r²SCAN+rVV10 gives Bi3Te4O10Cl5 (C2/m) (remark: has imaginary modes) a phonon ω_min (imaginary modes negative) of -52 cm-1, an upper limit of the phonon spectrum of 867 cm-1 and a highest zone-centre LO frequency of 867 cm-1.
DFT-r2SCAN predicts that Dion–Jacobson layered perovskite CsBa2Nb3O10 (remark: has imaginary modes) has a phonon ω_min (imaginary modes negative) of -59 cm-1 and an upper limit of the phonon spectrum of 951 cm-1.
r²SCAN+U gives K2NaFeO3 (Cmme) (remark: has imaginary modes) a phonon ω_min (imaginary modes negative) of -19 cm-1, an upper limit of the phonon spectrum of 734 cm-1 and a highest zone-centre LO frequency of 731 cm-1.
DFT-r2SCAN gives Ba2PdCrO6 (P-3m1) (remark: has imaginary modes) a phonon ω_min (imaginary modes negative) of -43 cm-1.
DFT-r2SCAN predicts that Pt2B (P6_3/mmc) (remark: has imaginary modes) has a phonon ω_min (imaginary modes negative) of -11 cm-1 and an upper limit of the phonon spectrum of 560 cm-1.
DFT-r2SCAN gives monoclinic Ba2CuSi2O7 (remark: has imaginary modes) a phonon ω_min (imaginary modes negative) of -40 cm-1, an upper limit of the phonon spectrum of 1042 cm-1 and a highest zone-centre LO frequency of 1042 cm-1.
r²SCAN+rVV10 predicts that ZnAu2GeTe4 (I-42m) (remark: has imaginary modes) has a phonon ω_min (imaginary modes negative) of -12 cm-1.
DFT-r2SCAN gives SrO2 (strontium peroxide) (Immm) (remark: has imaginary modes) a phonon ω_min (imaginary modes negative) of -14 cm-1 and an upper limit of the phonon spectrum of 883 cm-1.
DFT-r2SCAN predicts that Sc3SnO (Pm-3m) (remark: has imaginary modes) has a phonon ω_min (imaginary modes negative) of -95 cm-1 and an upper limit of the phonon spectrum of 435 cm-1.
DFT-r2SCAN predicts that Ag6Te2Se (C2/m) (remark: has imaginary modes) has a phonon ω_min (imaginary modes negative) of -22 cm-1.
r²SCAN+U predicts that GaV2O6 (Cm) (remark: has imaginary modes) has a phonon ω_min (imaginary modes negative) of -101 cm-1, an upper limit of the phonon spectrum of 1051 cm-1 and a highest zone-centre LO frequency of 1051 cm-1.
r²SCAN+U gives BaNdFe2O5 (P4/mmm) (remark: has imaginary modes) a phonon ω_min (imaginary modes negative) of -435 cm-1, an upper limit of the phonon spectrum of 660 cm-1 and a highest zone-centre LO frequency of 603 cm-1.